At the PBEsol level, Na1 P1 (P2_12_12_1, orthorhombic) shows a volume of the unit cell of 338.2 Å³ and a number of atoms in the cell of 16.
According to r2SCAN, Ca2 Se4 Si1 (Cmmm, orthorhombic) has a volume of the unit cell of 381.2 Å³, a number of formula units Z of 2 and a volume per atom of 27.23 Å³.
According to MACE-MPA-0+D3(BJ) (machine-learned potential), Ag1 O7 S2 Ta1 (Cmcm, orthorhombic) has a volume of the unit cell of 635.7 Å³, a number of formula units Z of 4 and a volume per atom of 14.45 Å³.
At the r2SCAN+D4 level, zircon-type YVO4 shows a volume of the unit cell of 317.3 Å³ and a number of atoms in the cell of 24.
According to PET-OMAD-S (machine-learned potential), half-Heusler ScAuSn has a volume of the unit cell of 264.0 Å³, a number of formula units Z of 4 and a volume per atom of 22.00 Å³.
According to MACE-MPA-0 (machine-learned potential), TaNb2Au6Ga3 (Cmmm) has a volume of the unit cell of 412.8 Å³ and a number of atoms in the cell of 24.
At the HSE06 level, Ag4 Ge1 Pd4 (I4/mmm, tetragonal) shows a volume of the unit cell (Z = 2) of 290.2 Å³.
According to PBEsol+U, Zn2SSe (P-4m2) has a volume of the unit cell of 79.66 Å³, a number of formula units Z of 1 and a volume per atom of 19.91 Å³.
At the r2SCAN level, Tl2PbTa2O7 (I4/mmm) shows a volume of the unit cell of 367.2 Å³, a number of formula units Z of 2 and a volume per atom of 15.30 Å³.
According to LDA, Cs1 I3 Mn1 (P6_3/mmc, hexagonal) has a volume of the unit cell of 342.4 Å³ and a number of atoms in the cell of 10.
According to r2SCAN+rVV10, As1 In3 Se6 (P-1, triclinic) has a volume of the unit cell (Z = 2) of 545.6 Å³.
According to MACE-MPA-0 (machine-learned potential), SrCaPd2O6 (Amm2) has a volume of the unit cell of 243.3 Å³, a number of formula units Z of 2 and a volume per atom of 12.16 Å³.
At the r2SCAN level, Mo3 Ta2 Ti3 (Immm, orthorhombic) shows a volume of the unit cell (16 atoms) of 263.7 Å³.
According to MACE-MPA-0 (machine-learned potential), Ni7AlGe2 (I4/mmm) has a volume of the unit cell (20 atoms) of 254.7 Å³ and a volume per atom of 12.73 Å³.
At the SevenNet-0 (machine-learned potential) level, Ir1 Nb1 Pb1 (F-43m, cubic) shows a volume of the unit cell (Z = 4) of 255.8 Å³.
At the PBE+D3(BJ) level, ordered W0.75Mo0.25SSe (Cm, monoclinic) shows a volume of the unit cell (24 atoms) of 448.6 Å³ and a volume per atom of 18.69 Å³.
According to r2SCAN, SrMgHg2 (P4/mmm) has a volume of the unit cell (Z = 1) of 101.8 Å³ and a volume per atom of 25.45 Å³.
According to PBEsol, Mg3CdO4 (Pmm2) has a volume of the unit cell (8 atoms) of 98.23 Å³.
At the r2SCAN0 level, F48 In8 La1 Sc7 (R-3, rhombohedral) shows a volume of the unit cell (hexagonal axes) of 3064 Å³ and a number of formula units Z of 3.
According to r2SCAN+D4+SOC, Ba3Cd2Sb4 (C2/m) has a volume of the unit cell of 630.1 Å³ and a number of formula units Z of 2.
At the MACE-MPA-0 (machine-learned potential) level, As1 C1 Na1 Ti2 (P4mm, tetragonal) shows a volume of the unit cell of 99.51 Å³ and a number of formula units Z of 1.
According to r2SCAN, Ga2Al3PSb4 (R3m) has a volume of the unit cell (hexagonal axes, 30 atoms) of 819.1 Å³ and a volume per atom of 27.30 Å³.
At the LDA level, Se1 Sn1 (R-3m, rhombohedral) shows a volume of the unit cell (hexagonal axes) of 319.5 Å³ and a number of formula units Z of 6.
At the r2SCAN+rVV10 level, F6 Mg1 Si1 (Imma, orthorhombic) shows a volume of the unit cell of 479.0 Å³, a number of formula units Z of 4 and a volume per atom of 14.97 Å³.
At the HSE06 level, As2 Br1 Cl1 Sr4 (P2/m, monoclinic) shows a volume of the unit cell of 260.7 Å³, a number of formula units Z of 1 and a volume per atom of 32.59 Å³.
At the PBEsol level, ordered Sr2Cd0.5Hg0.5PAs (Pm, monoclinic) shows a volume of the unit cell of 287.8 Å³, a number of atoms in the cell of 10 and a volume per atom of 28.78 Å³.
At the PBE level, CuPt-ordered Ga2AsSb (R3m, rhombohedral) shows a volume of the unit cell (hexagonal axes) of 329.0 Å³ and a number of formula units Z of 3.
According to PBE, Eu1 Ge1 S4 Zn1 (Fddd, orthorhombic) has a volume of the unit cell of 5179 Å³ and a number of formula units Z of 32.
According to PET-OMat-S (machine-learned potential), Co4 Fe4 Mn3 Si4 V1 (P-43m, cubic) has a volume of the unit cell (16 atoms) of 177.2 Å³.
According to AM05, NbTe (P63/mmc) has a volume of the unit cell (Z = 2) of 85.09 Å³.
At the PET-MAD-S 1.6 (machine-learned potential) level, Au10ZnAg (C2/m) shows a volume of the unit cell (24 atoms) of 418.5 Å³ and a volume per atom of 17.44 Å³.
According to HSE06, Sc3TaO7 (Cmcm) has a volume of the unit cell (44 atoms) of 502.0 Å³.